## GaN–In₀.₁₈₇₅Al₀.₃₁₂₅Ga₀.₅N heterointerface, (0001) orientation, at the in-plane lattice constant of GaN
HSE06+SOC results
remark: this method failed a lab check: barrier for holes
VBO (GaN − In₀.₁₈₇₅Al₀.₃₁₂₅Ga₀.₅N): -0.015 eV

## In0.375Al0.5Ga0.125P/In0.5Ga0.5P on In0.5Ga0.5P(001)
HSE06+SOC results
VBO (In₀.₃₇₅Al₀.₅Ga₀.₁₂₅P − In₀.₅Ga₀.₅P): -0.234 eV
calculated bandgap of In₀.₃₇₅Al₀.₅Ga₀.₁₂₅P: 2.109 eV
calculated bandgap of In₀.₅Ga₀.₅P: 1.936 eV

## Ge₁₋ₓSnₓ (x = 0.09375)–ZnₓCd₁₋ₓSe (x = 0.8125) heterointerface, (110) orientation, at the in-plane lattice constant of Ge
HSE06+SOC results
VBO (Ge₀.₉₀₆₂₅Sn₀.₀₉₃₇₅ − Zn₀.₈₁₂₅Cd₀.₁₈₇₅Se): 1.64 eV
calculated bandgap of Ge₀.₉₀₆₂₅Sn₀.₀₉₃₇₅: 0.364 eV
calculated bandgap of Zn₀.₈₁₂₅Cd₀.₁₈₇₅Se: 2.07 eV

## CaₓPb₁₋ₓHfO₃ (x = 0.5)–BaₓCa₁₋ₓZrO₃ (x = 0.5) heterointerface, (001) orientation, at the in-plane lattice constant of Ca₀.₅Pb₀.₅HfO₃
a dielectric-dependent hybrid+SOC results
VBO (Ca₀.₅Pb₀.₅HfO₃ − Ba₀.₅Ca₀.₅ZrO₃): 1.54 eV
calculated bandgap of Ca₀.₅Pb₀.₅HfO₃: 4.39 eV
calculated bandgap of Ba₀.₅Ca₀.₅ZrO₃: 5.54 eV

## Zn₀.₇₅Mg₀.₂₅S₀.₁₂₅Se₀.₈₇₅–Ge heterointerface, (110) orientation, at the in-plane lattice constant of Ge
HSE06+SOC results
VBO (Zn₀.₇₅Mg₀.₂₅S₀.₁₂₅Se₀.₈₇₅ − Ge): -1.856 eV
calculated bandgap of Zn₀.₇₅Mg₀.₂₅S₀.₁₂₅Se₀.₈₇₅: 2.619 eV
calculated bandgap of Ge: 0.716 eV

## CdSe–GaSb heterointerface, (110) orientation, at the in-plane lattice constant of GaSb
HSE06+SOC results
VBO (CdSe − GaSb): -1.47 eV
calculated bandgap of CdSe: 1.39 eV
calculated bandgap of GaSb: 0.593 eV

## β-Al₀.₂₅In₀.₅Ga₁.₂₅O₃–β-AlInₓGa₁₋ₓO₃ (x = 0.25) heterointerface, (010) orientation, at the in-plane lattice constant of β-Ga₂O₃
a dielectric-dependent hybrid+SOC results
remark: this method failed a lab check: barrier for holes
VBO (β-Al₀.₂₅In₀.₅Ga₁.₂₅O₃ − β-AlIn₀.₂₅Ga₀.₇₅O₃): 0.189 eV

## β-Al₀.₇₅In₀.₅Ga₀.₇₅O₃–β-(AlₓGa₁₋ₓ)₂O₃ (x = 0.125) heterointerface, (001) orientation, at the in-plane lattice constant of β-Ga₂O₃
a dielectric-dependent hybrid+SOC results
remark: this method failed a lab check: barrier for holes
VBO (β-Al₀.₇₅In₀.₅Ga₀.₇₅O₃ − β-Al₀.₂₅Ga₁.₇₅O₃): 0.116 eV

## GaAs–ZnSe heterointerface, (110) orientation, at the in-plane lattice constant of Ge
HSE06+SOC results
VBO (GaAs − ZnSe): 0.956 eV
calculated bandgap of GaAs: 1.31 eV
calculated bandgap of ZnSe: 2.32 eV
expt.: the interface of GaAs with ZnSe: valence band offset 0.95 eV (GaAs's edge is the higher)

## SrTiO₃–K₀.₅Ag₀.₅Nb₀.₅Sb₀.₅O₃ heterointerface, (001) orientation, at the in-plane lattice constant of SrTiO₃
a dielectric-dependent hybrid+SOC results
VBO (SrTiO₃ − K₀.₅Ag₀.₅Nb₀.₅Sb₀.₅O₃): 0.186 eV
calculated bandgap of SrTiO₃: 3.447 eV
calculated bandgap of K₀.₅Ag₀.₅Nb₀.₅Sb₀.₅O₃: 4.047 eV

## β-Ga₂O₃–β-(AlₓGa₁₋ₓ)₂O₃ (x = 0.125) heterointerface, (010) orientation, at the in-plane lattice constant of β-Al₁.₂₅Ga₀.₇₅O₃
a dielectric-dependent hybrid+SOC results
remark: this method failed a lab check: barrier for holes
VBO (β-Ga₂O₃ − β-Al₀.₂₅Ga₁.₇₅O₃): -0.020 eV

## SrZrₓTi₁₋ₓO₃ (x = 0.25)–KₓNa₁₋ₓSbO₃ (x = 0.5) heterointerface, (001) orientation, at the in-plane lattice constant of K₀.₅Na₀.₅SbO₃
a dielectric-dependent hybrid+SOC results
VBO (SrZr₀.₂₅Ti₀.₇₅O₃ − K₀.₅Na₀.₅SbO₃): 0.815 eV
calculated bandgap of SrZr₀.₂₅Ti₀.₇₅O₃: 3.750 eV
calculated bandgap of K₀.₅Na₀.₅SbO₃: 2.577 eV

## PbZrO₃–Ba₀.₅Ca₀.₅Hf₀.₇₅Ti₀.₂₅O₃ heterointerface, (001) orientation, at the in-plane lattice constant of Sr₀.₅Pb₀.₅Hf₀.₇₅Ti₀.₂₅O₃
a dielectric-dependent hybrid+SOC results
VBO (PbZrO₃ − Ba₀.₅Ca₀.₅Hf₀.₇₅Ti₀.₂₅O₃): 1.190 eV
calculated bandgap of PbZrO₃: 3.415 eV
calculated bandgap of Ba₀.₅Ca₀.₅Hf₀.₇₅Ti₀.₂₅O₃: 4.653 eV

## NaSbO3/AgNbO3 on LSAT(001)
a dielectric-dependent hybrid+SOC results
VBO (NaSbO₃ − AgNbO₃): -1.85 eV
calculated bandgap of NaSbO₃: 3.63 eV
calculated bandgap of AgNbO₃: 2.04 eV

## InₓAl₁₋ₓP (x = 0.5)–GaAs heterointerface, (001) orientation, at the in-plane lattice constant of In₀.₀₆₂₅Ga₀.₉₃₇₅As
HSE06+SOC results
VBO (In₀.₅Al₀.₅P − GaAs): -0.784 eV
calculated bandgap of In₀.₅Al₀.₅P: 2.185 eV
calculated bandgap of GaAs: 1.240 eV
expt.: the interface of GaAs with In0.5Al0.5P: valence band offset 0.62 eV (GaAs's edge is the higher)

## AlₓGa₁₋ₓSb (x = 0.3125)–In₀.₁₈₇₅Al₀.₈₁₂₅As₀.₅₆₂₅Sb₀.₄₃₇₅ heterointerface, (001) orientation, at the in-plane lattice constant of GaSb
HSE06+SOC results
VBO (Al₀.₃₁₂₅Ga₀.₆₈₇₅Sb − In₀.₁₈₇₅Al₀.₈₁₂₅As₀.₅₆₂₅Sb₀.₄₃₇₅): 0.476 eV
calculated bandgap of Al₀.₃₁₂₅Ga₀.₆₈₇₅Sb: 0.984 eV
calculated bandgap of In₀.₁₈₇₅Al₀.₈₁₂₅As₀.₅₆₂₅Sb₀.₄₃₇₅: 1.355 eV

## β-(AlₓGa₁₋ₓ)₂O₃ (x = 0.125)–β-(AlₓGa₁₋ₓ)₂O₃ (x = 0.375) heterointerface, (2̄01) orientation, at the in-plane lattice constant of β-Al₀.₂₅Ga₁.₇₅O₃
a dielectric-dependent hybrid+SOC results
remark: this method failed a lab check: barrier for holes
VBO (β-Al₀.₂₅Ga₁.₇₅O₃ − β-Al₀.₇₅Ga₁.₂₅O₃): 0.104 eV

## In0.1875Ga0.8125As0.75Sb0.25/CdS on InP(110)
HSE06+SOC results
VBO (In₀.₁₈₇₅Ga₀.₈₁₂₅As₀.₇₅Sb₀.₂₅ − CdS): 1.685 eV
calculated bandgap of In₀.₁₈₇₅Ga₀.₈₁₂₅As₀.₇₅Sb₀.₂₅: 0.538 eV
calculated bandgap of CdS: 2.087 eV

## LaScO3/SrHfO3 on LaScO3(001)
a dielectric-dependent hybrid+SOC results
VBO (LaScO₃ − SrHfO₃): 0.517 eV
calculated bandgap of LaScO₃: 6.168 eV
calculated bandgap of SrHfO₃: 6.402 eV

## β-AlGaO₃–β-(AlₓGa₁₋ₓ)₂O₃ (x = 0.375) heterointerface, (010) orientation, at the in-plane lattice constant of β-AlGaO₃
a dielectric-dependent hybrid+SOC results
remark: this method failed a lab check: barrier for holes
VBO (β-AlGaO₃ − β-Al₀.₇₅Ga₁.₂₅O₃): -0.022 eV